First-principles data

| Compound | Symmetry | Case | Functional | Remark | Result |
|---|---|---|---|---|---|
| a-Al2SiO5 | - | As atom occupying an Al site, averaged over sites | HSE06 | this method missed its lab check; a learned potential made the glass; HSE06 spreads holes too much in silica | vertical trap level above the valence band edge for q = +2 → +1 4.73 eV; E_C − E_t, vertical transition +2 → +1 1.01 eV; vertical trap level above the valence band edge for q = +1 → 0 3.77 eV; E_C − E_t, vertical transition +1 → 0 1.97 eV; vertical trap level above the valence band edge for q = 0 → +1 0.17 eV; E_C − E_t, vertical transition 0 → +1 5.63 eV |
| TlAcSe2 | R-3m, No. 166 | (11-20) slab, thickness t = 4.5 Å | r2SCAN | - | conduction band minimum below the vacuum level 2.19 eV |
| substitutional Al on the Si site at the TiSi(111)/Si(001) interface | - | 1.12×10¹⁴ cm⁻² | r2SCAN | an idealized interface; this method failed its lab check | change in the conduction-band Schottky barrier with dopant segregation (doped − undoped) 0.03 eV |
| YCrIrO6 | P-31c | - | r2SCAN+U | - | number of electrons in occupied 2p states per O atom 4.9; occupied O 2p band center relative to the valence band maximum -3.55 eV |